Calculated properties

We ran r²SCAN+rVV10 on monolayer GaGeTe stacked on monolayer phosphorene and found that its binding energy is 16.0 meV/Å², its spacing is 3.66 Å and its interface dipole is -0.147 eV. When Cl$_{2}$NpS$_{2}$ (C2/m) is calculated with r²SCAN+rVV10, the calculated least direct gap is 1.03 eV and the calculated band gap with spin-orbit coupling is 0.96 eV. When ML TiS$_{3}$ on a Cu(100) electrode is calculated with r²SCAN+rVV10 (remark: the sheet didn't stay whole), the unrelaxed work of separation is 2.12 J/m², the spacing is 2.14 Å, the work function of the contact is 4.65 eV and the change of vacuum level on adding the sheet is 0.446 eV. When Cl$_{6}$KLiZr (P$\bar{3}$1c) is calculated with r²SCAN+rVV10, the energy above hull is 15 meV/atom, the cohesive energy is 4.05 eV/atom and the density is 2.37 g/cm³. When K$_{5}$O$_{5}$Pu (C2/c) is calculated with r²SCAN+U, the mean Bader charge (K) is 0.81 e, the mean Bader charge (Pu) is 2.36 e and the mean Bader charge (O) is -1.28 e. When CrOF (Pmn21) is calculated with r²SCAN+U, the density is 4.58 g/cm³ and the energy above competing phases is 47 meV/atom. When Co$_{7}$Fe (Im$\bar{3}$m) (double counting: fixed, bands: pbesol, kelvin: 600) is calculated with PBEsol+DMFT at 600 K with a fixed double counting, the magnetic ions' share of the states at the poorer edge of the gap by DMFT, taken as 0 if there is no gap or a wide band sets it is 0.00 %. When CeNa$_{3}$Pu$_{2}$Se$_{6}$ (C2/m) is calculated with r²SCAN+rVV10, the energy above hull is 0.0 meV/atom, the cohesive energy is 4.44 eV/atom, the density is 6.06 g/cm³ and the formation energy with spin-orbit coupling is -1.811 eV/atom.